compound & symmetry & method & result \\
\hline
TaHfC2 & P4/mmm & PET-MAD-S 1.6 (machine-learned potential) & volume of the unit cell (4 atoms) 46.79 Å³; volume per atom 11.70 Å³ \\
RaAl2Cl8 & P2/c & r2SCAN+rVV10 & volume of the unit cell (Z = 2) 667.9 Å³; volume per atom 30.36 Å³ \\
PtPd2NiGe2 & P-4m2 & DFT-PBE & volume of the unit cell 90.21 Å³; number of formula units Z 1; volume per atom 15.04 Å³ \\
ZrTiSe4 & P21/m & DFT (LDA) & volume of the unit cell 248.7 Å³; number of formula units Z 2 \\